DFT results

Formula; Space group; Functional; Result
HfSnS₄; C2/m; DFT-HSE06; computed monolayer energy gap 1.20 eV
ordered Ta₀.₅Nb₀.₅S₂; Pm; DFT-HSE06; computed monolayer energy gap 0.72 eV
Nb₂PS₁₀; P2₁2₁2; r²SCAN+rVV10; "computed monolayer energy gap 1.95 eV; computed smallest direct gap of the isolated layer 2.00 eV"
MoS2; P-6m2; DFT-HSE06; computed monolayer energy gap 2.16 eV
Hf2ZrS6; C2/m; r²SCAN+rVV10; "computed monolayer energy gap 1.56 eV; computed smallest direct gap of the isolated layer 1.64 eV; computed Eg (monolayer, with SOC) 1.50 eV"
AmBr₂F; Cm; DFT-HSE06; computed monolayer energy gap 2.86 eV
TeSe2; R-3m; DFT-HSE06; computed monolayer energy gap 0.90 eV
GdH₂Br; R-3m; DFT-HSE06; computed monolayer energy gap 2.55 eV